DFT results

| compound | symmetry | system | theory | remark | result |
|---|---|---|---|---|---|
| AsCo$_3$ | Cmcm | - | r²SCAN | - | lightness (L*) 82; CIE 1976 a* coordinate 0.00; CIELAB b* (+ yellow, − blue) 2; colour coordinate C* (CIELAB) 2 |
| Ir$_2$Nb$_5$V | P-4m2 | - | r²SCAN | - | shear modulus G 111 GPa; E-modulus 289 GPa; Poisson's ratio (μ) 0.30; volumetric mass density 11.3 g/cc; B 235 GPa; A^U 0.46 |
| BiCs$_6$Sb$_5$Sn$_2$ | P1 | - | PET-MAD-S 1.6 (machine-learned potential) | - | atomic volume 46 Å³ per atom |
| BrO$_2$Rb$_5$ | Cmcm | - | r2SCAN+rVV10 | - | magnitude of e²qQ/h at the Br site 12.5 MHz; highest nuclear quadrupole resonance frequency of bromine 6.93 MHz |
| CaN$_4$WZn$_2$ | Pmn2$_1$ | for T = 600 K | r²SCAN | - | phonon frequency below which 50% of the heat is carried for a grain size of 100 nm 65 cm⁻¹; phonon frequency below which 90% of the heat is carried for a grain size of 100 nm 153 cm⁻¹ |
| AgW$_3$ | Immm | - | PBEsol | - | minimum optical phonon frequency ω$_{min}$ at the Γ point (imaginary modes negative) 86.93 cm⁻¹; e-ph coupling constant 0.601; electron mean free path at room temperature 4.061 nm |
| Pd$_5$ScZr$_4$ | P4/mmm | - | r²SCAN | - | V$_{zz}$ at the Sc nucleus -0.16 ×10²¹ V/m²; Sc-site field-gradient asymmetry parameter 0.00; magnitude of e²qQ/h at the Sc site 0.829 MHz; highest nuclear quadrupole resonance frequency of scandium 0.178 MHz |
| AlGa$_2$Y$_5$ | I4/mcm | - | r²SCAN | - | V$_{zz}$ at the Ga nucleus 4.28 ×10²¹ V/m²; Ga-site field-gradient asymmetry parameter 0.59; magnitude of e²qQ/h at the Ga site 17.7 MHz; highest nuclear quadrupole resonance frequency of gallium 9.35 MHz |
| Cd$_2$SSe | Pmmn | - | r²SCAN | - | formation energy per atom -0.7 eV atom⁻¹ |
| 3R-CS$_2$Ta$_2$ | R-3m | - | r2SCAN+rVV10 | - | worst-axis resistivity scaling figure of merit ρ$_0$ × λ 118 ×10⁻¹⁶ Ω m² |
| Cl$_3$I$_4$Nb$_3$S | P3m1 | - | r2SCAN+rVV10 | - | m$_e$* in the ab plane 3.8 m0; m$_e$*[001] 1.9 m0 |
| Ca2ScSbO6 | P21/c | Si on Sb's site | r2SCAN with HSE06 band edges | further charges may be stable | zero-phonon line (ZPL) for electron capture at q = 0 4.18 eV; Franck–Condon shift for electron capture at charge 0 1.29 eV; mean energy of the phonons coupled to electron capture by a center of charge 0 65 meV; Huang–Rhys factor (lower bound) for electron capture in the 0 charge state 19.7; classical electron capture barrier for charge state 0 1.63 eV; vertical emission energy for radiative electron capture by the 0 state 2.89 eV |
| BeCdS$_2$ | Pna2$_1$ | - | r²SCAN | - | largest linear electro-optic coefficient 1.77 pm/V; largest EO figure of merit n³r 22.2 pm/V; max. EO figure of merit n³r/ε$_r$ (ε$_r$ parallel to the field) 2.44 pm/V |
| CsNaPo | P4/nmm | (100) surface, 10.7 Å film | HSEsol | - | computed band-gap energy 2.0 eV |
| NiO$_3$Sr | Pm-3m | - | r²SCAN | - | spin polarisation near the Fermi level -75.30 % |
| HgO$_8$SmW$_2$ | P-1 | - | r2SCAN+rVV10 | - | shear modulus G 27 GPa; E-modulus 69 GPa |
| Pt$_2$Sc$_3$Zn$_3$ | P-62m | - | r²SCAN | - | plasma energy ħω_p 3.68 eV; Fermi velocity v$_F$ (rms) 3.94 ×10⁵ m/s; electrical resistivity times electron MFP 16.1 ×10⁻¹⁶ Ω m²; minimum plasma energy ħω_p 3.09 eV; plasma frequency along the direction where it is highest 4.63 eV; ρλ product along the best axis 11.4 ×10⁻¹⁶ Ω m² |
| CaF$_6$Mn | R-3 | uniaxial strain ε = -3% along [0001] | PBEsol | - | minimum optical phonon frequency ω$_{min}$ at the Γ point (imaginary modes negative) 70.78 cm⁻¹ |
| Br$_6$KNpSn | P-31c | - | r2SCAN+rVV10 | - | energy above hull (E$_{hull}$) 62 meV/atom; cohesive energy per atom 3.56 eV atom⁻¹; volumetric mass density 4.33 g/cc; formation energy E$_f$ calculated with spin–orbit coupling (SOC) -1.511 eV atom⁻¹ |
| Ga$_{0.8125}$Al$_{0.1875}$N/AlN heterojunction, strained to In$_{0.125}$Al$_{0.875}$N (0001) | - | - | HSE06 + spin-orbit coupling | this method failed a lab check: barrier for holes | ΔE$_v$ (Ga0.8125Al0.1875N relative to AlN) 0.469 eV |
| LiCaAlH6 | P-31c | - | r²SCAN | - | density-of-states mass of conduction electrons 0.62 m0; conduction band effective density of states N$_c$ at room temperature 1.2e+19 per cm³; energy separation to the next conduction band 1.06 eV; m$_h$ 0.94 m0; hole DOS mass m$_{dh}$ 1.5 m0; effective DOS N$_v$ (T = 300 K) 4.4e+19 per cm³ |
| ZrSn(PO4)2 | C2/m | - | r²SCAN | - | computed smallest valence-to-conduction band separation at the same k-point 4.20 eV; computed E$_g$ (with SOC) 3.98 eV |
| Al$_3$Pd$_2$Rh | P-3m1 | - | r²SCAN | - | reflectance dip wavelength 470 nm; R$_{min}$ at the reflectivity dip 29 % |
| MgO$_6$TeZn$_2$ | C2/c | for T = 300 K | r²SCAN | - | median mean free path of heat carriers 35 nm; median v$_g$ of heat-carrying phonons 2.8 km s⁻¹; median phonon scattering time for heat-carrying modes 11 ps |